DFT results

magnesium cadmium zinc telluride MgCdZn₄Te₆ in P3m1, #156 by GGA-PBEsol → formation energy from the elements -0.44 eV/atom
hafnium chloride HfCl₄ in P2/c, #13, 300 K by r²SCAN+rVV10 → median mean free path Λ of thermal energy carriers 12 nm, median v_g of heat-carrying phonons 1.5 km s⁻¹, thermal-conductivity-weighted median phonon lifetime 7.9 ps
Ni4Zn3Al6Si in P63/mmc by r²SCAN → first-stage gravimetric Al uptake capacity 26.1 %
NaAg(CO₃)₂ in R3̄, #148 by r²SCAN → E_hull 29 meV per atom, crystal binding energy relative to isolated atoms 4.83 eV/atom, crystal density 3.70 g/cm^3
Sr₂Pt₃AuZn₄ intermetallic in P4̄m2, #115 by r²SCAN → bandwidth of hyperbolic dispersion 0.00 eV, average imaginary part of the interband relative permittivity (800–2500 nm) 38
yttrium manganese nitride Y₄MnN₅ in Immm, #71 by r²SCAN → formation energy from the elements -1.64 eV/atom
Ag5Hg2In5(SO4)12 in P2/m by HSE → mean atomic volume 14.2 Å³ per atom
copper molybdenum sulfide Cu₂MoS₄ in P4̄2m, #111, Cl-for-S substitution (ClS) by r²SCAN+rVV10 with HSE06 band edges → charge-state transition level (1+/0) referenced to the VBM 1.02 eV, charge-state transition level (1+/0) under the CBM 0.80 eV
NiSn intermetallic in P6₃/mmc, #194, same cell size and shape as IrSn by BEEF-vdW (remark: without LO-TO splitting) → highest optical phonon frequency at Γ 153 1/cm
SrHf(BO₃)₂ in R3̄, #148 by r²SCAN → G-modulus 51 GPa, elastic modulus (E) 132 GPa
lithium uranium chloride Li₂UCl₅ in Pmmn, #59 by r²SCAN+U → magnetic moment 0.00 Bohr magnetons per atom
potassium zirconium telluride KZr₂Te₆ in Amm2, #38 by r²SCAN+rVV10 → ρλ figure of merit along the worst transport axis 934 ×10⁻¹⁶ Ω m²